At the r²SCAN level, Cu1 Ni1 Sr2(112̄0) surface in R3m (8.3 Å thick film) shows a mean nearest-neighbour (NN) spacing of 2.662 Å, a distance between the top and bottom atomic planes of the slab of 6.274 Å and a min. internuclear distance of 2.290 Å.